HISS gives TmIn3 in Pm-3m (remark: other calculations of this phase find no net moment) a M_tot of 1.01 μB per formula unit.

PBE+U gives CoVF₅ in C2/c (remark: another spin order may be lower) a magnetic moment per formula unit of 1.00 μB.

r2SCAN gives SrMg(CO3)2 in R-3 a magnetic moment of 0.00 μB/formula unit.

optB86b-vdW gives Mn₂FeCoC₄ in I4̄ (remark: another spin order may be lower) a total spin moment per formula unit of 1.00 μB.

r²SCAN+rVV10 gives AcCuTeS in P2₁/c a magnetic moment of 0.00 μB/formula unit.

r2SCAN gives Cu₄TiS₄ in I4̄2m a magnetic moment per formula unit of 0.00 μB.

r²SCAN+D3 gives BaEu₂ZnO₅ in Pnma a magnetic moment per formula unit of 12.00 μB.

r²SCAN+rVV10 predicts that SrSn₂O₅ in Pbam has a total spin moment per formula unit of 0.00 μB.

r2SCAN gives YInTiO5 in C2/m a net moment per formula unit of 0.00 μB.

r2SCAN predicts that Er2NiTe2 in P-4m2 (remark: 4f moments left out) has a magnetic moment of 0.00 μB/formula unit.

r²SCAN+rVV10 gives LiBaGe2 in Pnma a total spin moment per formula unit of 0.00 μB.

r2SCAN gives Sr2AgCu2V3O12 in I41/a (remark: the magnetic order is undecided) a magnetic moment of 0.00 μB/formula unit.

HSE06 gives CaB₂C₆ in P6/mmm a total magnetic moment per formula unit of 0.00 μB.

PBEsol gives Mn₃Pb in P6₃/mmc (remark: doubtful; another spin order may be lower) a net moment per formula unit of 4.76 μB.

r2SCAN predicts that Mg₅O₃ in Immm has a magnetic moment of 0.00 μB/formula unit.

r2SCAN gives Tl₂SrO₄ in Pnma a total spin moment of 0.00 μB per formula unit.